DFT results

Compound & Method & Volume of the unit cell (Z = 2) [Å³] \\
\hline
wurtz-stannite CdLi2GeS4 & revPBE+D3 & 324.2 \\